Compound  Symmetry  Method  Result
Cd2 Ge1 Si1 Sr2  P4mm  HSE06  unit cell volume (6 atoms) 157.2 Å³
TaVB4  P6/mmm  r²SCAN  unit cell volume (6 atoms) 50.94 Å³
AgCuSn intermetallic  I4/mmm  PET-MAD-S 1.6 (machine-learned potential)  unit cell volume (Z = 4) 221.0 Å³; volume per atom 18.41 Å³
titanium molybdenum nitride TiMoN2  Pmmn  r²SCAN  unit cell volume (Z = 2) 77.28 Å³
chalcopyrite AgGaS2  I-42d  HSE06+D3  unit cell volume 333.6 Å³; number of formula units Z 4
antiperovskite La3InN  Pm-3m  PET-OMAD-S (machine-learned potential)  unit cell volume (5 atoms) 132.3 Å³
Hg2Zn3S4Se  R3m  PBEsol  unit cell volume (hexagonal axes) 665.5 Å³; number of atoms in the cell 30
scandium indium nitride Sc3InN2  P63/mmc  r²SCAN  unit cell volume 181.8 Å³; number of formula units Z 2
Hg3 Mg1 S2 Se2  Cm  PET-OMAD-S (machine-learned potential)  unit cell volume 420.4 Å³; number of formula units Z 2
tetrataenite (NiFe)  -  vdW-DF2  unit cell volume 24.17 Å³; number of formula units Z 1; volume per atom 12.09 Å³
Li2Pt intermetallic  P6/mmm  PBE  unit cell volume 40.86 Å³; number of atoms in the cell 3
AgAl  I41/amd  PBEsol  unit cell volume (Z = 4) 130.0 Å³
CuInSn intermetallic  F-43m  MS-PBEl  unit cell volume (Z = 4) 254.9 Å³
nickel lithium phosphide Ni5LiP  P4/mmm  PET-OMat-S (machine-learned potential)  unit cell volume (7 atoms) 79.12 Å³
LiIrS2  P-3m1  PET-OMAD-S (machine-learned potential)  unit cell volume (Z = 1) 62.28 Å³
vanadium iron silicide VFe3Si2  P-3m1  r²SCAN  unit cell volume (12 atoms) 129.0 Å³; volume per atom 10.75 Å³
thallium manganese indium sulfide TlMnIn4S8  R3m  r²SCAN  unit cell volume (hexagonal axes) 989.9 Å³; number of atoms in the cell 42; volume per atom 23.57 Å³
SrNi4GeP2  P4/mmm  r²SCAN  unit cell volume (8 atoms) 124.4 Å³
MgNi2Al intermetallic  P4/mmm  LDA  unit cell volume (4 atoms) 48.97 Å³; volume per atom 12.24 Å³
cesium silver gallium chloride Cs2AgGaCl6  P-3m1  SevenNet-l3i5+D3(BJ) (machine-learned potential)  unit cell volume (Z = 1) 290.2 Å³; volume per atom 29.02 Å³
MgY2Al intermetallic  Fm-3m  PET-OMAD-S (machine-learned potential)  unit cell volume (16 atoms) 387.6 Å³
F4 Ge1  C2/c  rev-vdW-DF2  unit cell volume (20 atoms) 299.4 Å³; volume per atom 14.97 Å³
Ni5Au intermetallic  P4/mmm  OFR2  unit cell volume (Z = 1) 69.69 Å³
HfZrSi2O8  C222  CHGNet 0.3.0 (machine-learned potential)  unit cell volume (24 atoms) 278.5 Å³
MgCuIn intermetallic  F-43m  r²SCAN  unit cell volume 239.6 Å³; number of atoms in the cell 12; volume per atom 19.97 Å³
magnesium cadmium tin arsenide MgCd5Sn6As12  C2  HSE06  unit cell volume (Z = 2) 1356 Å³
La2YTaO7  Cmmm  PBEsol  unit cell volume 317.5 Å³; number of formula units Z 2
B20 RuGe  P213  MACE-MPA-0+D3(BJ) (machine-learned potential)  unit cell volume (Z = 4) 113.3 Å³; volume per atom 14.16 Å³
Ta4Nb2Mo intermetallic  Cmmm  HSE06  unit cell volume 252.3 Å³; number of atoms in the cell 14
S1 Sb4 Se5  C2/m  PET-MAD-S 1.6 (machine-learned potential)  unit cell volume 576.1 Å³; number of formula units Z 2; volume per atom 28.81 Å³
In3 P2 Sb1  P3m1  PBEsol  unit cell volume (Z = 1) 169.3 Å³
alpha-AgGaO2  R-3m  rMS-RPBEl  unit cell volume (hexagonal axes) 148.5 Å³; number of formula units Z 3